Crystal  Space group  Theory  Result
Na5US5  C2/m  r2SCAN shifted to the HSE06 gap  calculated absorption onset relative to the band gap 0.44 eV; photon energy at which the direct absorption coefficient reaches 10 μm⁻¹ 3.21 eV; direct optical absorption coefficient α at λ = 589 nm 0.00 per μm; ideal PCE at 0.5 μm absorber thickness (direct transitions only) 3.1 %
monoclinic TeSe$_2$O$_6$  P2$_1$/c, #14  r2SCAN shifted to the HSE06 gap  n$_∞$ 2.15; clamped-ion dielectric permittivity ε(∞) 4.63; optical constant n at 589 nm 2.29; birefringence in the long-wavelength limit 0.170; Δn at 589 nm 0.204; Abbe number 9.8